Calculated properties

Task: estimate the r²SCAN+rVV10 result for rhombohedral thallium lead chromium oxide (Tl2PbCr2O8) in R-3m.
Answer: unit-cell volume (hexagonal axes, 39 atoms) 603.7 Å³

Q: What does HSE06+D3(BJ) give for trigonal Hf4VSSe9 in P3m1?
A: The unit cell volume (Z = 1) is 337.5 Å³.

Q: What does MACE-MPA-0+D3(BJ) (machine-learned potential) give for ilmenite-type magnesium metagermanate?
A: The cell volume (hexagonal axes, 30 atoms) is 295.9 Å³.

Q: What does DFT (r2SCAN) give for tetragonal rubidium cesium magnesium bromide (RbCsMgBr4) in I4mm?
A: The unit-cell volume is 501.4 Å³, the number of formula units Z is 2 and the volume per atom is 35.81 Å³.

Q: What does r²SCAN+rVV10 give for cubic tin arsenide (SnAs) in Pm-3m?
A: The unit cell volume (Z = 1) is 44.54 Å³.

Q: What does DFT-PBEsol give for chalcopyrite AGSe in I-42d?
A: The unit cell volume (Z = 4) is 388.6 Å³ and the volume per atom is 24.29 Å³.

Q: What does DFT (r2SCAN) give for hexagonal intermetallic CaYPt4In2 in P-6m2?
A: The conventional cell volume is 162.2 Å³ and the number of atoms in the cell is 8.

Q: What does PET-OMat-S (machine-learned potential) give for half-Heusler LiMgP in F-43m?
A: The conventional cell volume is 216.6 Å³ and the number of atoms in the cell is 12.

Q: What does PET-OMat-S (machine-learned potential) give for monoclinic Ba2BiTaO6?
A: The unit cell volume (Z = 2) is 324.6 Å³.

Q: What does r²SCAN+rVV10 give for tetragonal intermetallic CaPbBi2 in P4/mmm?
A: The cell volume (Z = 1) is 120.3 Å³.

Q: What does DFT (r2SCAN) give for monoclinic SrPb(OH)2Br2 in Cm?
A: The cell volume V (16 atoms) is 313.0 Å³.

Task: estimate the DFT (r2SCAN) result for monoclinic hafnium zirconium nitride (HfZr4N5) in C2/m.
Answer: unit cell volume 239.2 Å³, number of formula units Z 2 and volume per atom 11.96 Å³

Task: estimate the MS-B86bl result for cubic intermetallic TiIr2Ga in Fm-3m.
Answer: cell volume V (Z = 4) 230.2 Å³ and volume per atom 14.39 Å³

Task: estimate the DFT (r2SCAN) result for tetragonal ordered HgTe0.5S0.5 in P-4m2.
Answer: volume of the unit cell 122.8 Å³ and number of atoms in the cell 4

Q: What does hybrid DFT (HSE06) give for KCaMoF5 in Pmmm?
A: The volume of the unit cell (8 atoms) is 162.1 Å³ and the volume per atom is 20.26 Å³.

Q: What does optB86b-vdW give for tetragonal antimony oxysulfide (Sb2OS2) in P4/nmm?
A: The cell volume V is 201.4 Å³, the number of atoms in the cell is 10 and the volume per atom is 20.14 Å³.

Q: What does r²SCAN+rVV10 give for 2H-molybdenum disulphide in P63/mmc?
A: The cell volume V is 108.4 Å³ and the number of formula units Z is 2.

Task: estimate the DFT (r2SCAN) result for tetragonal intermetallic LaPtSn in I41md.
Answer: volume of the unit cell 313.2 Å³ and number of atoms in the cell 12

Task: estimate the DFT-PBE result for orthorhombic zirconium niobium silicide (ZrNbSi2) in Pmc21.
Answer: volume of the unit cell (Z = 4) 265.8 Å³

Task: estimate the DFT (r2SCAN) result for rhombohedral thallium yttrium selenide (TlYSe2) in R-3m.
Answer: volume of the unit cell (hexagonal axes, Z = 3) 349.8 Å³

Task: estimate the hybrid DFT (HSE06) result for Mn2Ge in P63/mmc (remark: doubtful).
Answer: conventional cell volume (6 atoms) 99.38 Å³ and volume per atom 16.56 Å³

Task: estimate the DFT-PBEsol result for monoclinic strontium pyrotantalate (Sr2Ta2O7) in C2/m.
Answer: conventional cell volume 389.6 Å³, number of formula units Z 2 and volume per atom 17.71 Å³

Task: estimate the revTPSS result for monoclinic tungsten(VI) oxide (WO3) in P21/c.
Answer: unit cell volume 223.4 Å³ and number of formula units Z 4

Task: estimate the DFT (r2SCAN) result for monoclinic potassium neptunium oxide (K3NpO4) in P2/c.
Answer: unit cell volume (Z = 2) 285.3 Å³ and volume per atom 17.83 Å³

Task: estimate the DFT (r2SCAN) result for rhombohedral intermetallic Ir3Zn in R-3m.
Answer: conventional cell volume (hexagonal axes, Z = 3) 168.4 Å³ and volume per atom 14.03 Å³

Q: What does DFT-PBEsol give for tetragonal strontium hafnium ruthenium oxide (Sr2HfRuO6) in P4/mmm?
A: The cell volume is 128.1 Å³ and the number of atoms in the cell is 10.

Q: What does DFT (LDA) give for Mg3CdTe4 in P-43m?
A: The unit cell volume is 263.7 Å³ and the number of formula units Z is 1.

Q: What does r²SCAN+rVV10 give for monoclinic Tl2AgBSe4 in Cm?
A: The unit cell volume is 440.6 Å³ and the number of atoms in the cell is 16.

Q: What does DFT (r2SCAN) give for NaNi4Zn8 in I4/mmm?
A: The unit cell volume is 354.9 Å³ and the number of formula units Z is 2.

Task: estimate the DFT (LDA) result for full-Heusler LuPd2Pb.
Answer: volume of the unit cell 292.6 Å³ and number of atoms in the cell 16

Q: What does hybrid DFT (HSE06) give for monoclinic BaCaAg2AsP in C2/m?
A: The unit cell volume is 581.2 Å³ and the number of formula units Z is 4.

Task: estimate the DFT (r2SCAN) result for tetragonal Mg2SnGeAs4 in I-4.
Answer: volume of the conventional unit cell 418.3 Å³ and number of formula units Z 2